Computed values

Compound  Space group  System  Functional  Remark  Result
Y2AlSi  Pmc21  -  r2SCAN  -  nearest neighbours (Al–Si) 2.53 Å; nearest neighbours (Y–Si) 3.03 Å; nearest neighbours (Y–Al) 3.05 Å
Na6IF12  R-3  -  r2SCAN  -  states at Fermi level with spin-orbit coupling 0.27 per eV per atom
tetragonal K4SnS4  P42/nmc, No. 137  -  r2SCAN+rVV10  -  energy above hull 11 meV/atom; cohesive energy 3.40 eV/atom; density 2.45 g/cm³; formation energy with spin-orbit coupling -1.237 eV/atom
orthorhombic InGaS2Se  Cmc21, No. 36  -  LDA  -  volume 22.5 Å³ per atom
cubic Mg2OsH6  Fm-3m, No. 225  mobile electrons  HSE06 + SOC  -  Seebeck coefficient at 300 K (doping 1e+18 per cm³) -618 μV/K; Seebeck coefficient at 300 K (doping 1e+19 per cm³) -420 μV/K; Seebeck coefficient at 300 K (doping 1e+20 per cm³) -227 μV/K; Seebeck coefficient at 300 K (doping 1e+21 per cm³) -69 μV/K
BaCaGaGeN  P21/m  -  r2SCAN  -  electrons per atom (filled shells, Ba 5p) 5.9; band centre from the Fermi level (filled shells, Ba 5p) -13.51 eV; electrons per atom (filled shells, Ga 4s) 1.1; band centre from the Fermi level (filled shells, Ga 4s) -7.16 eV; electrons per atom (filled shells, Ga 4p) 1.8; band centre from the Fermi level (filled shells, Ga 4p) -3.63 eV
tetragonal Ga2TeSe2  I41md, No. 109  missing tellurium atom (V_Te), in the growth environment that most promotes this defect  r2SCAN+rVV10 with HSE06 band edges  further charges may be stable  formation energy with Fermi level in mid gap 2.06 eV
rhombohedral Sr2Au15Sn2  R-3m, No. 166  Mössbauer signal from 119Sn nuclei  r2SCAN  -  isomer shift against CaSnO3 or SnO2 (Sn) 2.43 mm/s; quadrupole splitting (Sn) 1.52 mm/s; field gradient Vzz (Sn) -18.4 ×10²¹ V/m²; field gradient's asymmetry (Sn) 0.00